First-principles data

orthorhombic Pt2IrV3 (Imma, #74) / r²SCAN / stiffness coefficient c11 342 GPa / stiffness coefficient c12 153 GPa / stiffness coefficient c13 202 GPa / stiffness coefficient c22 438 GPa / stiffness coefficient c23 151 GPa / stiffness coefficient c33 345 GPa
hexagonal Pd3Ti3GeSi2 (P-62m, #189) / r²SCAN / stiffness coefficient c11 261 GPa / stiffness coefficient c12 119 GPa / stiffness coefficient c13 136 GPa / stiffness coefficient c33 230 GPa / stiffness coefficient c44 102 GPa
triclinic Sm(NH2SO3)3·H2O (P-1, #2) / r2SCAN+rVV10 / stiffness coefficient c24 -0.9 GPa / stiffness coefficient c25 -0.6 GPa / stiffness coefficient c26 4.9 GPa / stiffness coefficient c34 8.4 GPa / stiffness coefficient c35 -8.9 GPa / stiffness coefficient c36 -2.7 GPa
monoclinic C7H5N4Tl (C2/c, #15) / r2SCAN+rVV10 / stiffness coefficient c46 0.3 GPa